First-principles data

Compound & Symmetry & System & Functional & Result \\
\hline
TiIr2O6 & P21 & no spin & r2SCAN+rVV10 & mass per unit volume 9.26 g/cc; E_coh per atom 5.90 eV/atom; density of states at the Fermi level 0.323 per eV per atom \\
barium neodymium manganese oxide Ba5Nd8Mn4O21 & I4/m & calculated at 300 K & r2SCAN+U & κL ∥ a (within one 100 nm grain) 0.85 W/m-K; intragrain lattice thermal conductivity along b for a grain size of 100 nm 0.85 W/m-K; grain-interior phonon thermal conductivity parallel to c at 100 nm grain size 1.5 W/m-K \\
La6YIn5 & Cmmm & - & r²SCAN & enthalpy of formation -0.52 eV/atom \\
Br2HgK2N2O12 & Pnnm & - & r2SCAN shifted to the HSE06 gap & refractive index in the long-wavelength limit 1.73; high-frequency dielectric constant 3.00; refractive index n (λ = 589 nm) 1.76; long-wavelength Δn 0.171; birefringence at 589 nm 0.184; Abbe value 34 \\